| Crystal | Symmetry | System | Functional | Computed energy gap between occupied and unoccupied states [eV] |
|---|---|---|---|---|
| Sn3Ge4Se2Te5 | Cm | Bi substituting for Sn (site 2 of 3), 1 in 9 | HSE06 hybrid DFT | 0.000 |
| Ag4SiO4 | #86 | Cr_{Si} center, on 1 of 4 sublattice sites | DFT (PBEsol) | 0.019 |